DFT results

TiV$_{2}$Ga$_{3}$ (Cmmm) by DFT-r2SCAN => elastic constant (C44) 120 GPa, elastic constant (C55) 112 GPa, elastic constant (C66) 92.4 GPa